DFT results

CeTi2O5 [P-1]; r²SCAN+U; splitting between the top valence band and the next same-spin band 0.26 eV
Fr2PdCl5 [P4/mmm]; r²SCAN+rVV10; splitting between the top valence band and the next same-spin band 1.12 eV
titanium(III) oxide [C2/m]; r²SCAN+U; splitting between the top valence band and the next same-spin band 0.16 eV
K₂YPuO₆ [Fm3̄m]; r²SCAN; splitting between the top valence band and the next same-spin band 0.00 eV
LiBiNpS4 [Imma]; r²SCAN+rVV10; splitting between the top valence band and the next same-spin band 0.36 eV
Mn₂Ga₄O₉ [C2/c]; r²SCAN+U; splitting between the top valence band and the next same-spin band 0.01 eV
KNiBr₃ [P6₃/mmc]; r²SCAN+U+rVV10; splitting between the top valence band and the next same-spin band 0.00 eV
Sr₇Re₄O₁₉ [C2/m]; r²SCAN; splitting between the top valence band and the next same-spin band 0.01 eV
cobalt metasilicate [Pbca]; r²SCAN+U; splitting between the top valence band and the next same-spin band 0.00 eV
Ag₂HgMnCl₆ [R3]; r²SCAN+U+rVV10; splitting between the top valence band and the next same-spin band 0.00 eV
Mn(SeO₄)₂ [C2/m]; r²SCAN+rVV10; splitting between the top valence band and the next same-spin band 0.02 eV
RbLi₂PuBr₆ [R3]; r²SCAN+rVV10; splitting between the top valence band and the next same-spin band 0.12 eV; absolute energy difference between the majority- and minority-spin VBMs 1.47 eV
PaGeMoO₆ [P3̄1c]; r²SCAN+U; splitting between the top valence band and the next same-spin band 0.00 eV
KCdPdCl₆ [C2]; r²SCAN+rVV10; splitting between the top valence band and the next same-spin band 0.89 eV
Li3NiOF3 [P4/mmm]; r²SCAN+U; splitting between the top valence band and the next same-spin band 0.78 eV
NiRhF₄ [P1̄]; r²SCAN+U; splitting between the top valence band and the next same-spin band 0.00 eV
YMg2Ti3S8 [R-3m]; r²SCAN; splitting between the top valence band and the next same-spin band 0.06 eV
iron(III) tantalate [P2/c]; r²SCAN+U; splitting between the top valence band and the next same-spin band 0.12 eV
Li₄RuTcO₆ [C2]; r²SCAN; splitting between the top valence band and the next same-spin band 0.20 eV
CuSnF₆ [P1̄]; r²SCAN; splitting between the top valence band and the next same-spin band 0.81 eV
ReTe₂Cl₁₂ [P1̄]; r²SCAN+rVV10; splitting between the top valence band and the next same-spin band 0.05 eV
KCe₂InBr₈ [P2/m]; r²SCAN+U; splitting between the top valence band and the next same-spin band 0.07 eV
NaAlF₅ [C2/c]; r²SCAN; splitting between the top valence band and the next same-spin band 0.00 eV; absolute energy difference between the majority- and minority-spin VBMs 0.21 eV
NaAuUSe₃ [Cmcm]; r²SCAN+rVV10; splitting between the top valence band and the next same-spin band 0.04 eV